According to GGA-PBEsol, Ni8Al3B (P422) has a single-crystal elastic constant C33 of 210.0 GPa, a single-crystal elastic constant C44 of 32.54 GPa, a VRH Poisson's ratio of 0.389, an aggregate compressional wave velocity V$_{P}$ of 5.606 km/s, an isotropic aggregate V$_{S}$ of 2.388 km/s and an elastic Debye temperature θ$_{D}$ of 360.6 K.

At the EAM (force field) level, Pd$_{5}$Pt (P4/mmm) shows a softest optical mode frequency at q = 0 (negative if unstable) of 61.38 cm⁻¹.